Simulation summary

SrPdPtIn2 (P4/nmm) was studied in r²SCAN, where its computed band gap equals 0.00 eV.
Within r2SCAN+U+rVV10, Tl2WCl6 (I4/mmm) is found to have a distance to the next valence band of its spin of 0.00 eV.
Within r2SCAN+U, KCr(PO4)F (Pna21) is found to have a Curie temperature of 7.6 K, a mean field temperature of 17 K and a Curie Weiss temperature of 17 K.
Within HSE06, Ac4N2Se2S (C2/m) is found to have a computed least direct gap of 1.80 eV, a computed band gap with spin-orbit coupling of 1.72 eV and a computed least direct gap with spin-orbit coupling of 1.77 eV.
Within r2SCAN+rVV10, RaSr2Te3 (P-3m1) is found to have a distance to the next valence band of 0.00 eV.
The point defect Nb(Sc) in B1 ScN (1 of 16 replaced) was studied in PBEsol, where its computed gap between filled and empty levels equals 0.000 eV.
FePd4Au3 (P4/mmm) was studied in r²SCAN, where its resistivity times mean free path along worst axis equals 17.0 ×10⁻¹⁶ Ω m² and its spin polarisation of current equals 31 %.
Cs2BaTa2O7 (I4/mmm) was studied in r²SCAN, where its electron density of states mass equals 1.1 m_e, its effective density of conduction states at 300 K equals 2.9e+19 per cm³, its distance to the next conduction band equals 0.08 eV, its hole mass equals 3.3 m_e, its hole density of states mass equals 6.4 m_e and its effective density of valence states at 300 K equals 4.1e+20 per cm³.
The neutral point defect C(Si) (site 3 of 3) in ZrSi2C3 (Pmm2) (supercell of 24 atoms) was studied in HSE06, where its computed widest gap near the Fermi level equals 0.484 eV and its computed gap between filled and empty levels equals 0.484 eV.
Within r²SCAN, Mg2PdCuGa4 (Amm2) is found to have a computed band gap of 0.00 eV.
Within r²SCAN, the Ge 3d core level of Ti5Ge3 (P63/mcm) (reference: germanium, in space group 227) is found to have a binding energy from the Fermi level of 28.24 eV, a binding energy shift of -1.12 eV, an initial state part of the shift of -0.89 eV and a screening part of the shift of -0.23 eV.
Within r²SCAN, La2Ir4CuSi3 (P-4m2) is found to have a volume of 17.6 Å³ per atom.